DFT results

MnZrS₄ (P2/m)
functional: r2SCAN+rVV10
mean atoms-in-molecules (AIM) charge on Mn: 1.34 e
mean atoms-in-molecules (AIM) charge on Zr: 2.18 e
mean atoms-in-molecules (AIM) charge on S: -0.88 e

Mg₅FeRh₆ (Immm)
functional: r²SCAN
mean atoms-in-molecules (AIM) charge on Mg: 1.59 e
mean atoms-in-molecules (AIM) charge on Fe: 0.64 e
mean atoms-in-molecules (AIM) charge on Rh: -1.43 e

Rb₄LaY₃Te₈ (R-3m)
functional: r2SCAN+rVV10
mean atoms-in-molecules (AIM) charge on Rb: 0.78 e
mean atoms-in-molecules (AIM) charge on La: 1.75 e
mean atoms-in-molecules (AIM) charge on Y: 1.89 e
mean atoms-in-molecules (AIM) charge on Te: -1.32 e

Ca₂Ag (C2/m)
functional: r²SCAN
mean atoms-in-molecules (AIM) charge on Ca: 1.03 e
mean atoms-in-molecules (AIM) charge on Ag: -2.06 e

Ba₅Ag₂Zn₅ (C2/m)
functional: r²SCAN
mean atoms-in-molecules (AIM) charge on Ba: 1.11 e
mean atoms-in-molecules (AIM) charge on Ag: -0.88 e
mean atoms-in-molecules (AIM) charge on Zn: -0.76 e

Y₃Ru₂Ge₄ (C2/m)
functional: r²SCAN
mean atoms-in-molecules (AIM) charge on Y: 1.67 e
mean atoms-in-molecules (AIM) charge on Ru: -0.89 e
mean atoms-in-molecules (AIM) charge on Ge: -0.80 e

CaCu3Al2 (P6/mmm)
functional: r²SCAN
mean atoms-in-molecules (AIM) charge on Ca: 1.36 e
mean atoms-in-molecules (AIM) charge on Cu: -1.20 e
mean atoms-in-molecules (AIM) charge on Al: 1.12 e

Sr₃(PO₄)₂ (strontium orthophosphate) (Cmce)
functional: r²SCAN
mean atoms-in-molecules (AIM) charge on Sr: 1.68 e
mean atoms-in-molecules (AIM) charge on P: 3.85 e
mean atoms-in-molecules (AIM) charge on O: -1.59 e